DFT results

With r2SCAN meta-GGA, we obtain for tetragonal Ag1 Fe1 Zn2 in No. 123 a quadrupole coupling size (Zn) of 3.42 MHz and a highest NQR line (Zn) of 1.03 MHz. Calculations on Si0.82B0.11Al0.07O1.91 glass with r²SCAN with HSE06's shift (remark: a learned potential made the glass) yield a calculated Tauc gap of 7.810 eV and a refractive index at 633 nm of 1.471. Calculations on tetragonal Ge1 Ta8 in No. 139 with HSE06 hybrid DFT yield a calculated band gap of 0.00 eV. With HSE06 hybrid DFT, we obtain for tetragonal Ag1 B1 Se2 in No. 122 a calculated least direct gap of 2.62 eV.